Computed values

| Formula | Symmetry | Functional | Result |
|---|---|---|---|
| KPd3O4 | Pm-3n | DFT (r2SCAN) | cell volume 193.1 Å³; number of atoms in the cell 16 |
| Ca3NAs | Pnma | DFT-PBE | cell volume (Z = 4) 434.6 Å³; volume per atom 21.73 Å³ |
| Ca3Al | P63/m | DFT (r2SCAN) | cell volume 268.2 Å³; number of atoms in the cell 8 |
| Ga4PAs2Sb | R3m | DFT-PBEsol | cell volume (hexagonal axes) 562.4 Å³; number of atoms in the cell 24 |
| Ga5N2P2As | R3m | PET-OMat-S (machine-learned potential) | cell volume (hexagonal axes, 30 atoms) 528.0 Å³ |
| Pb2HfTiO6 | P4mm | SevenNet-l3i5 (machine-learned potential) | cell volume 139.1 Å³; number of atoms in the cell 10 |
| K2Li2SeS | Imma | DFT (LDA) | cell volume (24 atoms) 508.8 Å³ |
| BaAgC2 | P4/mmm | SevenNet-l3i5 (machine-learned potential) | cell volume (Z = 1) 76.45 Å³ |
| Sc2S2Se | Immm | DFT (LDA) | cell volume 213.3 Å³; number of formula units Z 2 |
| K2Pu3O6 | C2/m | DFT (r2SCAN) | cell volume 412.1 Å³; number of formula units Z 2 |
| CrMoO6 | Pmc21 | PBE+U | cell volume 266.2 Å³; number of formula units Z 2 |
| Ba3SrBi2RhIrO10 | C2 | DFT (r2SCAN) | cell volume (72 atoms) 1149 Å³ |